Simulation summary

Within MACE-MPA-0 (machine-learned potential), a Rh atom occupying a Zn lattice site in Ag$_2$ZnSiO$_4$ (Pc, No. 7) (1 in every 4 substituted) is found to have a substitutional energy of 3.7 eV.
the hexagonal BeO(11$\bar{2}$0)/monoclinic Nb$_2$O$_5$(001) interface was studied in r²SCAN+rVV10 with HSE06 band edges, where its barrier height for holes going from BeO to Nb$_2$O$_5$ equals -0.223 eV and its barrier height for electrons going from Nb$_2$O$_5$ to BeO equals 5.27 eV.